O3-LiMoO2 by PBEsol+DMFT -> γ 2.572 mJ/(mol K²)
YZrRu2 [P4/mmm] by DFT (r2SCAN) -> E_hull 0.0 meV per atom, cohesive energy (E_coh) 6.15 eV per atom, DOS at E_F 0.38 per eV per atom, γ_band 3.56 mJ/(mol K²), mass per unit volume 8.63 g/cm³